Computed values

half-Heusler NbFeBi (F-43m) was studied in r²SCAN, where its volume of the unit cell equals 221.0 Å³, its number of atoms in the cell equals 12 and its volume per atom equals 18.42 Å³.

Within r²SCAN, Mn2Fe2PdZn (Cm) is found to have a volume of the unit cell (12 atoms) of 160.8 Å³.

Within GGA-PBEsol, Zr6GeBiN2 (Pmmn) is found to have a volume of the unit cell (Z = 2) of 349.8 Å³.

Rb3KS2 (P-4m2) was studied in SevenNet-l3i5+D3(BJ) (machine-learned potential), where its volume of the unit cell equals 222.9 Å³ and its number of formula units Z equals 1.

Within r²SCAN+U+rVV10, CsPbCoCl5 (C2/c) is found to have a volume of the unit cell (Z = 4) of 1044 Å³.

Within GFN1-xTB (tight binding), Ge2Si (P-3m1) is found to have a volume of the unit cell of 141.4 Å³, a number of formula units Z of 2 and a volume per atom of 23.57 Å³.

Within MACE-MPA-0+D3(BJ) (machine-learned potential), Lu2TaNbO8 (P2) is found to have a volume of the unit cell (12 atoms) of 141.4 Å³.

Nb (Im-3m) was studied in MS2, where its volume of the unit cell (2 atoms) equals 35.47 Å³ and its volume per atom equals 17.73 Å³.

Pd3PtAl8 (Pm-3m) was studied in GGA-PBEsol, where its volume of the unit cell (12 atoms) equals 204.1 Å³.

LiPr2Se3H (Immm) was studied in r²SCAN, where its volume of the unit cell equals 297.5 Å³ and its number of atoms in the cell equals 14.

Within PET-OMat-S (machine-learned potential), SrCuGe3 (I4mm) is found to have a volume of the unit cell (10 atoms) of 206.2 Å³ and a volume per atom of 20.62 Å³.

Within r²SCAN, YAgSe2 (C2/m) is found to have a volume of the unit cell of 419.8 Å³ and a number of formula units Z of 4.

trichromium silicide (Cr3Si) (Pm-3n) was studied in MACE-MPA-0 (machine-learned potential), where its volume of the unit cell (8 atoms) equals 91.13 Å³.

Within SevenNet-0 (machine-learned potential), BaCa3Ru4O12 (Pm) is found to have a volume of the unit cell of 245.0 Å³ and a number of formula units Z of 1.

Ti3MoAl2 (P-3m1) was studied in r²SCAN, where its volume of the unit cell equals 95.64 Å³ and its number of formula units Z equals 1.

Within DFT-LDA, SrZnPt2Sn (I-4m2) is found to have a volume of the unit cell of 205.8 Å³ and a number of formula units Z of 2.